First-principles data

Crystal  Symmetry  System  Method  Remark  Computed band gap [eV]  expt.
RbCrP2Se4S3  C2  -  HSE06  -  2.7  -
Rb3Cu2InF9  C2/m  -  r2SCAN+U  -  0.0  -
AgV2O6H  C2/c  -  HSE06  -  3.1  -
rhombohedral Y₃GaAl₃P₇  R3m, rhombohedral  cell parameters taken from In₃GaAl₃P₇  evGW0@r2SCAN  -  1.8  -
hexagonal La₃AgGeS₇  P6₃, hexagonal  -  HSE06  -  2.8  band gap = 2.5 eV (hexagonal)
Ga2SbAs  Pmn21  -  r2SCANh  -  0.6  GaAs0.5Sb0.5 (alloy, F-43m): band gap = 0.81 eV
orthorhombic CaZnO₂  Pnma, orthorhombic  (001) facet, 5.3 Å thick film  HISS  -  4.8  -
orthorhombic AgCuHfSe₃  Cmcm, orthorhombic  -  optB86b-vdW  -  0.2  -
hexagonal Sc₂(SeO₃)₃  P6₃/m, hexagonal  -  GW (G₀W₀@r2SCAN)  -  7.1  -
NbTe3O9  Cc  -  r2SCAN  -  0.7  -
rhombohedral CaReF₆  R-3m, rhombohedral  cell parameters taken from SrReF₆  PBEsol  -  1.6  -
KPbDyBr6  P-31c  -  HSE06  4f levels left out  5.0  -